monoclinic BiSb3Se4Cl4 in #8; LDA; volume of the conventional unit cell (24 atoms) 644.8 Å³
hexagonal CdMg5O6 in #187; SevenNet-0 (machine-learned potential); unit cell volume 148.4 Å³; number of formula units Z 1
orthorhombic Zn3LaAs3 in #62; HSEsol; unit cell volume (28 atoms) 583.0 Å³
rhombohedral PbTeI6 in #148; rev-vdW-DF2; volume of the conventional unit cell (hexagonal axes) 997.7 Å³; number of formula units Z 3
monoclinic PbSn2Ca3S6 in #12; PBEsol; unit cell volume 563.7 Å³; number of atoms in the cell 24
hexagonal InZr4GeN2 in #187; r2SCAN; unit-cell volume (Z = 1) 133.4 Å³
Pd2GeSi in Pmc21; PBEsol; cell volume V (8 atoms) 121.6 Å³
monoclinic PbLiRbO2 in #12; r²SCAN+rVV10; volume of the conventional unit cell 382.2 Å³; number of formula units Z 4; volume per atom 19.11 Å³
tetragonal Ni4CaBaP4 in #123; PBEsol; unit cell volume (10 atoms) 157.8 Å³
hexagonal HfO in #189; SevenNet-l3i5 (machine-learned potential); unit cell volume (6 atoms) 69.39 Å³
monoclinic In2Ag8Sc in #12; r2SCAN; conventional cell volume 405.2 Å³; number of formula units Z 2
monoclinic Hf3O5 in #14; r2SCAN; unit-cell volume 400.0 Å³; number of formula units Z 4
monoclinic MnAgO2 in #12; r2SCAN (remark: not the ground state); unit cell volume (8 atoms) 100.3 Å³; volume per atom 12.53 Å³
tetragonal CeCs2I4Cl2 in #139; r2SCAN; cell volume V 798.7 Å³; number of formula units Z 2
BiSeCl in Pmmn; r²SCAN+rVV10+SOC; unit cell volume 178.7 Å³; number of atoms in the cell 6
monoclinic InSc2Cu3O6 in #12; MACE-MPA-0 (machine-learned potential); unit cell volume 326.1 Å³; number of formula units Z 2